trigonal magnesium antimonide by PET-OMat-S (machine-learned potential) => conventional cell volume (Z = 1) 132.7 Å³
chalcopyrite-type CuPN2 by rev-vdW-DF2 => conventional cell volume 154.7 Å³, number of formula units Z 4
NaK3S2 (space group P42/mcm) by r2SCAN+rVV10 => conventional cell volume 366.1 Å³, number of formula units Z 2
Bi2AlNd (space group P21/c) by r2SCAN+rVV10 => conventional cell volume (Z = 4) 460.0 Å³
MnYbF7 (space group P21) by r2SCAN+U => conventional cell volume 232.6 Å³, number of formula units Z 2
V4NbGe (space group Cmmm) by PET-MAD-S 1.6 (machine-learned potential) => conventional cell volume 172.2 Å³, number of atoms in the cell 12
Mo3Te4 (space group R-3) by r2SCAN+rVV10 => conventional cell volume (hexagonal axes, 42 atoms) 1075 Å³
SnSi11 (space group R3) by SevenNet-l3i5 (machine-learned potential) => conventional cell volume (hexagonal axes) 772.5 Å³, number of atoms in the cell 36
Si2C3 (space group Cm) by PBEsol => conventional cell volume (20 atoms) 192.6 Å³
Hg2PI (space group P3m1) by SevenNet-0 (machine-learned potential) => conventional cell volume (Z = 1) 121.5 Å³
TaTiCo6 (space group Pmm2) by PBEsol => conventional cell volume 92.09 Å³, number of atoms in the cell 8
Hf7SnO16 (space group P1) by r2SCAN => conventional cell volume 555.4 Å³, number of formula units Z 2
AuGaSeTe (space group P4mm) by PBEsol => conventional cell volume 99.57 Å³, number of formula units Z 1
LuAcS3 (space group Pnma) by r2SCAN => conventional cell volume 509.6 Å³, number of formula units Z 4
Pt8Ir (space group I4/mmm) by r2SCAN => conventional cell volume (18 atoms) 273.1 Å³
zinc germanate (Zn2GeO4) (space group I-42d) by PBEsol => conventional cell volume 336.6 Å³, number of formula units Z 4
CsKZnSiTe4 (space group I222) by r2SCAN => conventional cell volume 561.1 Å³, number of atoms in the cell 16, volume per atom 35.07 Å³
Pd2NaB2 (space group Fddd) by PBE => conventional cell volume 600.4 Å³, number of atoms in the cell 40
rhombohedral chromium tribromide by vdW-DF3-opt2 => conventional cell volume (hexagonal axes) 623.5 Å³, number of atoms in the cell 24
PtNi4Fe3 (space group Pmma) by r2SCAN => conventional cell volume (16 atoms) 187.4 Å³
InRh3Fe2 (space group P-3m1) by PBEsol => conventional cell volume (6 atoms) 84.71 Å³
Ti2Zr13 (space group P-1) by r2SCAN => conventional cell volume 336.0 Å³, number of formula units Z 1, volume per atom 22.40 Å³
Sn4Ge3Si3 (space group R3m) by PET-OMAD-S (machine-learned potential) => conventional cell volume (hexagonal axes) 788.5 Å³, number of atoms in the cell 30
Mn2PbCs3Cl9 (space group P-3m1) by r2SCAN+U+rVV10 => conventional cell volume 435.8 Å³, number of atoms in the cell 15, volume per atom 29.05 Å³
Li2SiTeO6 (space group R3) by PBEsol => conventional cell volume (hexagonal axes) 298.0 Å³, number of atoms in the cell 30
AgRb2Fr3SbP (space group R3m) by PBEsol => conventional cell volume (hexagonal axes, 24 atoms) 951.9 Å³
C6H14Fe2N4O4S2 (space group P-1) by rVV10 => conventional cell volume 341.4 Å³, number of formula units Z 1
InGeSb (space group Cm) by LDA => conventional cell volume (Z = 2) 140.6 Å³
PtPd (space group Imm2) by MACE-MPA-0 (machine-learned potential) => conventional cell volume 247.5 Å³, number of atoms in the cell 16
Pb3O2Br2 (space group Pnma) by r2SCAN+rVV10 => conventional cell volume 703.4 Å³, number of formula units Z 4, volume per atom 25.12 Å³
LaBaNO (space group R3m) by PBEsol => conventional cell volume (hexagonal axes) 232.3 Å³, number of formula units Z 3, volume per atom 19.36 Å³
SnHfCaSrO6 (space group F-43m) by PBEsol => conventional cell volume 535.2 Å³, number of atoms in the cell 40